At the HSE06 + spin-orbit coupling level, ZnSe/Hg0.0625Mg0.9375S on ZnSe(110) shows an electron barrier from the first layer into the second of 0.160 eV, a hole barrier from the first layer into the second of 1.311 eV, a calculated first layer's gap of 2.323 eV and a calculated second layer's gap of 3.795 eV.
At the HSE06 + spin-orbit coupling level, the Al0.1875Ga0.8125N/In0.1875Al0.5Ga0.3125N interface on a (0001) Al0.1875Ga0.8125N substrate shows an electron barrier from the first layer into the second of -0.196 eV, a calculated first layer's gap of 3.60 eV and a calculated second layer's gap of 3.38 eV.
At the a dielectric-dependent hybrid + spin-orbit coupling level, β-Al0.25In0.25Ga1.5O3/β-Al0.5In0.5GaO3 on β-Al0.5In0.5GaO3(−201) shows an electron barrier from the first layer into the second of 0.124 eV, a calculated first layer's gap of 4.794 eV and a calculated second layer's gap of 4.688 eV.
According to HSE06 + spin-orbit coupling, the In0.625Al0.375As/In0.8125Ga0.1875P interface on a (001) InP substrate has an electron barrier from the first layer into the second of 0.009 eV, a hole barrier from the first layer into the second of 0.210 eV, a calculated first layer's gap of 1.149 eV and a calculated second layer's gap of 1.368 eV.
At the a dielectric-dependent hybrid + spin-orbit coupling level, the lead titanate/LaAl0.5Sc0.5O3 interface on a (001) PbTiO3 substrate (remark: this method failed a lab check: barrier for electrons) shows an electron barrier from the first layer into the second of 2.776 eV.
At the HSE06 + spin-orbit coupling level, Ge/Si0.5Ge0.5 on Ge(110) shows an electron barrier from the first layer into the second of -0.137 eV, a hole barrier from the first layer into the second of 0.314 eV, a calculated first layer's gap of 0.716 eV and a calculated second layer's gap of 0.893 eV.
According to a dielectric-dependent hybrid + spin-orbit coupling, the PbZr0.25Ti0.75O3/Ba0.5Ca0.5Hf0.75Ti0.25O3 interface on a (001) PbZr0.25Ti0.75O3 substrate (remark: this method failed a lab check: barrier for electrons) has an electron barrier from the first layer into the second of 0.859 eV.
At the a dielectric-dependent hybrid + spin-orbit coupling level, the β-Al0.25In0.5Ga1.25O3/β-Al0.25In0.25Ga1.5O3 interface on a (010) β-Al0.25In0.5Ga1.25O3 substrate shows an electron barrier from the first layer into the second of 0.186 eV, a calculated first layer's gap of 4.54 eV and a calculated second layer's gap of 4.81 eV.
According to HSE06 + spin-orbit coupling, the CdSe0.9375Te0.0625/Hg0.3125Zn0.6875Se0.1875Te0.8125 interface on a (001) GaSb substrate has an electron barrier from the first layer into the second of 0.437 eV, a hole barrier from the first layer into the second of -0.721 eV, a calculated first layer's gap of 1.297 eV and a calculated second layer's gap of 1.013 eV.
At the HSE06 + spin-orbit coupling level, the Al0.625Ga0.375As/Al0.625Ga0.375As0.875Sb0.125 interface on a (001) GaAs substrate shows an electron barrier from the first layer into the second of -0.031 eV, a hole barrier from the first layer into the second of -0.310 eV, a calculated first layer's gap of 1.955 eV and a calculated second layer's gap of 1.613 eV.
According to HSE06 + spin-orbit coupling, ZnS/Hg0.3125Mg0.6875S on Zn0.3125Mg0.6875S(001) has an electron barrier from the first layer into the second of -0.774 eV, a hole barrier from the first layer into the second of 0.218 eV, a calculated first layer's gap of 3.107 eV and a calculated second layer's gap of 2.551 eV.
According to HSE06 + spin-orbit coupling, the In0.1875Ga0.8125Sb/In0.9375Ga0.0625As0.9375Sb0.0625 interface on a (001) GaSb substrate has an electron barrier from the first layer into the second of -0.812 eV, a hole barrier from the first layer into the second of 0.559 eV, a calculated first layer's gap of 0.425 eV and a calculated second layer's gap of 0.173 eV.